Simulation summary

| Crystal | Space group | Case | Functional | Remark | Surface formation energy [J/m2] |
|---|---|---|---|---|---|
| Mg7GeSb8F40 | P1, No. 1 | (1-11) surface plane | r2SCAN | - | 0.39 |
| MgTaGe | P4/nmm | (100) surface, 11.9 Å film | LDA | doubtful: it includes the strain energy of another functional's geometry | 1.85 |
| uzonite (tetraarsenic pentasulfide) | - | (010) surface plane | r2SCAN+rVV10 | - | 0.21 |
| HfZr2Cu | P4/mmm, No. 123 | (110) surface plane, 4.4 Å film | r2SCAN | - | 1.63 |
| MnRh2O4 | Fd-3m | (311) surface | r2SCAN | may be polar | 1.66 |
| CrPSe3 | P2_1/m, No. 11 | (001) surface plane, outermost layer PSe, subsurface 2 Se | r2SCAN+rVV10 | - | 0.16 |
| Mg2Y6C | C2/m | (001) surface, 17.1 Å film | PBEsol | - | 1.01 |
| Hf3Sb2O9 | C2, No. 5 | (100) surface plane | r2SCAN | perhaps lowered by a distortion | 0.57 |
| NaBaAs | P-62m, No. 189 | (11-21) surface plane | r2SCAN | may be polar | 0.59 |
| Cu5O2(AsO4)2 | P-1 | (001) surface, ending in Cu over O | r2SCAN | - | 0.67 |
| Ta2VW3 | P4/mmm, No. 123 | (110) surface plane, 8.9 Å film | PBEsol | - | 3.09 |
| Sr7PdGa16Te16Se16 | C2, No. 5 | (31-1) surface plane | r2SCAN | - | 0.34 |
| WF6 | Pnma | (011) surface | r2SCAN+rVV10 | - | 0.13 |
| Fe32AsS31 | P4mm, No. 99 | (001) surface plane | r2SCAN | - | 0.05 |
| Ba8Sr8Ti15SiO48 | I4mm, No. 107 | (110) surface plane | r2SCAN | - | 1.17 |
| Ca7Ta16TeO48 | I4/mmm, No. 139 | (001) surface plane | r2SCAN | may be polar | 1.15 |
| Li4WO5 | I4, No. 79 | (110) surface plane | r2SCAN | - | 0.61 |
| CaCuIn | P-62m, No. 189 | (10-10) surface plane, 6.4 Å film | PET-OMat-S (machine-learned potential) | - | 0.77 |
| ThZn4 | I4/mmm, No. 139 | (001) surface plane, outermost layer a half-occupied layer of Zn, subsurface Zn | r2SCAN | - | 1.57 |
| InGaO2 | R-3m, No. 166 | (10-11) surface plane, outermost layer a half-occupied layer of In, subsurface O | r2SCAN | - | 1.22 |
| ZrTaSi | P4/nmm, No. 129 | (100) surface plane, 3.8 Å film | PET-MAD-S 1.6 (machine-learned potential) | - | 2.43 |
| ZnSc2Se4 spinel | - | (111) surface plane, outermost layer a half-occupied layer of Sc, subsurface Zn | r2SCAN | - | 0.68 |
| CsVWO6 | Ima2, No. 46 | (001) surface plane | r2SCAN | may be polar | 0.73 |
| YZrB4 | P6/mmm, No. 191 | (11-20) surface plane, 8.0 Å film | SG4 | doubtful: it includes the strain energy of another functional's geometry | 3.16 |
| FeB-type LaSi | Pnma | (210) surface, ending in Si over La | r2SCAN | - | 0.89 |
| KDy(CO3)2 | C2/c, No. 15 | (001) surface plane, outermost layer O, subsurface O and O | r2SCAN | - | 0.43 |
| Cs2Ni(NO3)4 | P-1, No. 2 | (010) surface plane, outermost layer a half-occupied layer of O, subsurface a half-occupied layer of O, a half-occupied layer of O, N, a half-occupied layer of O and N | r2SCAN+U | - | 0.28 |
| W2Be2C3 | P63/mmc | (0001) surface | r2SCAN | - | 1.49 |
| Ag2Hg2CdTe4 | I-42m | (102) surface | r2SCAN+rVV10 | - | 0.35 |
| VCr | Imma | (110) surface, 5.8 Å film | PBEsol | - | 3.56 |
| Hf2Cu2Ga3 | Cmcm | (061) surface | r2SCAN | - | 1.74 |
| Na4CaBi2 | I-42d, No. 122 | (213) surface plane | r2SCAN+rVV10 | perhaps lowered by a distortion | 0.35 |